compound; space group; method; remark; total spin moment [μB per formula unit]
UAs2; #129; BLYP; in its own antiferromagnetic order; 0.00
BaV4O9; P2/c; r2SCAN+U; -; 0.00
Mn3Sb2; R-3m; DFT (PBEsol); other calculations of this phase find no net moment; 5.98
Li2Sr2Zn15; R-3m; r2SCAN meta-GGA; -; 0.00